DFT results

compound & space group & system & functional & result & observed \\
\hline
CuRhTeO6 & P-31c & - & r²SCAN & magnetic moment at the Cu site 0.77 μ_B; magnetic moment at the Rh site 0.42 μ_B; magnetic moment at the O site 0.12 μ_B & - \\
cubic elemental manganese (111) & #213 & Mn termination above 3 Mn & r²SCAN & WF 4.02 eV & Mn (I-43m): work function 4.08 eV (photoelectric) \\